Computed values

Mg₃TeO₆ (No. 148)
functional: DFT-r2SCAN
shear modulus of elasticity: 78 GPa
Young's modulus (Y): 198 GPa

PtTeCl (No. 131)
functional: r²SCAN+rVV10
unscreened Drude plasma energy: 4.86 eV
minimum unscreened plasma energy over polarizations: 1.54 eV
lowest plasmon energy ħω_pl: 6.22 eV
solar energy absorption of an opaque layer: 52 %
width of the photon-energy range with hyperbolic dispersion: 2.00 eV